Calculated properties

Mg2GeSiN4 (Pmn21), interstitial K; the study of a defect (r2SCAN, against HSE06's band edges, with one trapped carrier's self-interaction removed); defect formation energy at mid-gap under the most favorable growth conditions: 7.35 eV
ordered In0.875Al0.125Sb (F-43m), Cu on the In site (CuIn); the study of a defect (r2SCAN+rVV10, against HSE06's band edges); defect formation energy at mid-gap under the most favorable growth conditions: 1.19 eV; formation energy of the defect on its preferred site (Fermi level at midgap, most favourable chemical potentials): 1.19 eV
Ag2S3 (Fdd2), P on the S site (PS); the study of a defect (r2SCAN+rVV10, against HSE06's band edges); defect formation energy at mid-gap under the most favorable growth conditions: 1.00 eV
double perovskite La2MgGeO6, interstitial Ru atom (Ru_i); the study of a defect (r2SCAN, against HSE06's band edges); defect formation energy at mid-gap under the most favorable growth conditions: 6.29 eV; formation energy of interstitial Ru at mid-gap, referenced to elemental Ru: 6.29 eV
33R-SiC, C monovacancy (VC); the study of a defect (r2SCAN, against HSE06's band edges); defect formation energy at mid-gap under the most favorable growth conditions: 4.18 eV
YBiO3 (R3c), Y monovacancy (VY); the study of a defect (r2SCAN, against HSE06's band edges); defect formation energy at mid-gap under the most favorable growth conditions: 1.05 eV
CdSb2 (I4_122), interstitial N atom (N_i); the study of a defect (r2SCAN+rVV10, against HSE06's band edges); defect formation energy at mid-gap under the most favorable growth conditions: 2.72 eV; energy to form the interstitial from its elemental reservoir at a mid-gap Fermi level: 1.69 eV
BaSr2O3 (P-3m1), O self-interstitial (O_i); the study of a defect (r2SCAN, against HSE06's band edges); defect formation energy at mid-gap under the most favorable growth conditions: 1.25 eV; energy to form the interstitial from its elemental reservoir at a mid-gap Fermi level: 0.15 eV
SiTeS (P2_1/c), P on the S site (PS); the study of a defect (r2SCAN+rVV10, against HSE06's band edges, with one trapped carrier's self-interaction removed); defect formation energy at mid-gap under the most favorable growth conditions: 0.94 eV
TlRe3Se4Cl2 (P-1), As on the Se site (AsSe); the study of a defect (r2SCAN+rVV10, against HSE06's band edges); defect formation energy at mid-gap under the most favorable growth conditions: 0.37 eV
Hg2TlI (Cmcm), interstitial H; the study of a defect (r2SCAN+rVV10, against HSE06's band edges); defect formation energy at mid-gap under the most favorable growth conditions: 1.91 eV
zinc-blende CdS (F-43m), interstitial C atom (C_i); the study of a defect (r2SCAN, against HSE06's band edges); defect formation energy at mid-gap under the most favorable growth conditions: 4.65 eV; energy to form the interstitial from its elemental reservoir at a mid-gap Fermi level: 4.65 eV
Cu2SiTe2Se (Cmc2_1), interstitial S atom (S_i); the study of a defect (r2SCAN, against HSE06's band edges); defect formation energy at mid-gap under the most favorable growth conditions: 2.14 eV; energy to form the interstitial from its elemental reservoir at a mid-gap Fermi level: 1.15 eV
SmBi2O4Br (P4/mmm), S on the Br site (SBr); the study of a defect (r2SCAN, against HSE06's band edges, with one trapped carrier's self-interaction removed); defect formation energy at mid-gap under the most favorable growth conditions: 1.19 eV
BaTe2O6 (Cmcm), Sb on the Te site (SbTe); the study of a defect (r2SCAN, against HSE06's band edges, with one trapped carrier's self-interaction removed); defect formation energy at mid-gap under the most favorable growth conditions: 0.36 eV; formation energy of the defect on its preferred site (Fermi level at midgap, most favourable chemical potentials): 0.36 eV
ordered Sb2Se2.625S0.375 (P-1), Cd on the Sb site (CdSb); the study of a defect (r2SCAN+rVV10, against HSE06's band edges); defect formation energy at mid-gap under the most favorable growth conditions: 0.39 eV
Sn(SCN)F (Pnma), interstitial Au atom (Au_i); the study of a defect (r2SCAN+rVV10, against HSE06's band edges); defect formation energy at mid-gap under the most favorable growth conditions: 1.59 eV; energy to form the interstitial from its elemental reservoir at a mid-gap Fermi level: 1.59 eV
InAsSe3 (Cmc2_1), interstitial F atom (F_i); the study of a defect (r2SCAN+rVV10, against HSE06's band edges); defect formation energy at mid-gap under the most favorable growth conditions: 1.57 eV; energy to form the interstitial from its elemental reservoir at a mid-gap Fermi level: -1.64 eV
AlS (R3m), interstitial Br; the study of a defect (r2SCAN+rVV10, against HSE06's band edges); defect formation energy at mid-gap under the most favorable growth conditions: 1.05 eV; energy to form the interstitial from its elemental reservoir at a mid-gap Fermi level: -0.64 eV
Cs2In2Sb3 (P2_1/c), interstitial Fe atom (Fe_i); the study of a defect (r2SCAN+rVV10, against HSE06's band edges); defect formation energy at mid-gap under the most favorable growth conditions: 1.52 eV; energy to form the interstitial from its elemental reservoir at a mid-gap Fermi level: 1.52 eV
Ga4SnSb2Se (I-42m), Be on the Ga site (BeGa); the study of a defect (r2SCAN+rVV10, against HSE06's band edges); defect formation energy at mid-gap under the most favorable growth conditions: 1.02 eV
B (Pnnm), substitutional Cd (CdB); the study of a defect (r2SCAN, against HSE06's band edges); defect formation energy at mid-gap under the most favorable growth conditions: 5.53 eV
LiBeN (R3m), Li monovacancy (VLi); the study of a defect (r2SCAN, against HSE06's band edges); defect formation energy at mid-gap under the most favorable growth conditions: 1.06 eV
YAlHf2O7 (Cmcm), Cl on the O site (ClO); the study of a defect (r2SCAN, against HSE06's band edges, with one trapped carrier's self-interaction removed); defect formation energy at mid-gap under the most favorable growth conditions: 0.83 eV